Computed values

DFT (r2SCAN) gives cubic Zr6Pd16Al7 in Fm-3m, no. 225 an interband ε2 (3 eV) of 12 and an interband ε2 (5 eV) of 6.3. DFT (r2SCAN) predicts that orthorhombic Ti3RhN in Cmcm, no. 63 has an interband ε2 (3 eV) of 15 and an interband ε2 (5 eV) of 8.7. DFT (r2SCAN) predicts that TiV5Mo4 in P4/mmm has an interband ε2 (3 eV) of 22 and an interband ε2 (5 eV) of 13. DFT (r2SCAN) predicts that tetragonal YRu2RhC in P4/mmm, no. 123 has an interband ε2 (3 eV) of 19 and an interband ε2 (5 eV) of 12. DFT (r2SCAN) predicts that orthorhombic SrAgZn2 in Pmn21, no. 31 has an interband ε2 (0.5 eV) of 94, an interband ε2 (0.75 eV) of 46, an interband ε2 (1 eV) of 30, an interband ε2 (1.25 eV) of 20, an interband ε2 (1.5 eV) of 17 and an interband ε2 (2 eV) of 11. DFT (r2SCAN) gives orthorhombic Mo3Ir5 in Amm2, no. 38 an interband ε2 (0.5 eV) of 96, an interband ε2 (0.75 eV) of 76, an interband ε2 (1 eV) of 49, an interband ε2 (1.25 eV) of 40, an interband ε2 (1.5 eV) of 40 and an interband ε2 (2 eV) of 40. DFT (r2SCAN) gives YbBe2Si2 in P4/nmm an interband ε2 (3 eV) of 16 and an interband ε2 (5 eV) of 12. DFT (r2SCAN) predicts that Zr6RuGe2 in P-62m has an interband ε2 (3 eV) of 15 and an interband ε2 (5 eV) of 11. DFT (r2SCAN) predicts that tetragonal SrMg4Rh2 in P42/mnm, no. 136 has an interband ε2 (0.5 eV) of 46, an interband ε2 (0.75 eV) of 34, an interband ε2 (1 eV) of 35, an interband ε2 (1.25 eV) of 30, an interband ε2 (1.5 eV) of 24 and an interband ε2 (2 eV) of 15. DFT (r2SCAN) gives tetragonal LaCu2GaSi in I4mm, no. 107 an interband ε2 (3 eV) of 12 and an interband ε2 (5 eV) of 9.5. DFT (r2SCAN) predicts that orthorhombic Zr2GaGe3 in Amm2, no. 38 has an interband ε2 (0.5 eV) of 43, an interband ε2 (0.75 eV) of 31, an interband ε2 (1 eV) of 23, an interband ε2 (1.25 eV) of 23, an interband ε2 (1.5 eV) of 27 and an interband ε2 (2 eV) of 25. DFT (r2SCAN) gives DyFe4Al8 in I4/mmm an interband ε2 (3 eV) of 16 and an interband ε2 (5 eV) of 12.